DFT results

Crystal & Space group & System & Functional & Result & experimental value \\
\hline
tetragonal CaScSb₂ & I4/mmm & - & PET-OMAD-S (machine-learned potential) & K0 40 GPa & - \\
triclinic Ba₆Mg₁₁F₃₄ & P1̄ & at 300 K & r²SCAN & 50% quantile of the κL-weighted phonon frequency distribution 40 cm-1; 90% quantile of the κL-weighted phonon frequency distribution 205 cm-1 & - \\
full-Heusler Fe₂VGa & - & - & r²SCAN & color coordinate L* 79; CIELAB a* -1; CIE b* -4; C* 4 & - \\
trigonal CaGeSeO₆ & P3̄1c & at 600 K & r²SCAN & median heat-carrier speed in the least thermally conductive direction 2.3 km/s; median lifetime of heat-carrying phonons along the direction of lowest thermal conductivity 5.6 ps & - \\
CdZn3Te4 & P-43m & electrons & HSE06 + spin-orbit coupling & max. power factor/τ (Seebeck magnitude ≥ 100 μV/K, T = 600 K) 3.6 ×10¹⁰ W/(m K² s) & - \\
ferroelectric LiTaO₃ & - & - & AM05 & longitudinal wave velocity vl 5.67 km/s; transverse elastic wave velocity 3.42 km/s; θD 513 K & longitudinal speed of sound = 6.19 km/s (acoustic velocity for backward Brillouin scattering), transverse speed of sound = 3.514 km/s (trigonal, 298 K, Hill average of measured adiabatic single-crystal elastic constants), Debye temperature = 452 K (single crystal, diffraction) \\
orthorhombic EuFe₂Al₈ & Pbam & - & r²SCAN & fractional change in magnetic moment per fractional change in volume 1.05; incompressibility K 91.3 GPa & - \\
monoclinic Nd₄B₄O₁₁F₂ & C2/c & - & r²SCAN & F 2p orbital occupancy per atom 5.6; normalized first moment of the occupied F 2p projected density of states about the VBM -3.71 eV & - \\
CrZr2NbN4 & I-4m2 & spins alternating (110) planes & HSE & max. atomic spin moment ms 2.989 μB & - \\
hexagonal Ti₆AlAs₂ & P6̄2m & - & r²SCAN & magnitude of the As quadrupole coupling constant 27.5 MHz; maximum arsenic nuclear quadrupole resonance (NQR) frequency 13.7 MHz & - \\
monoclinic Mg₉Zr₃Zn₂Cu₂₂ & Cm & close pair & HSE & D(E) averaged from about 0.4 eV below to about 0.4 eV above EF 0.332 states/eV per atom & - \\
Ca2BeSi2O7 & P-421m & - & r²SCAN & distance to the convex hull 0.0 meV atom⁻¹; E_coh per atom 6.34 eV atom⁻¹; ρ 3.12 g/cm3 & density = 3.03 g/cm³ (gugiaite) \\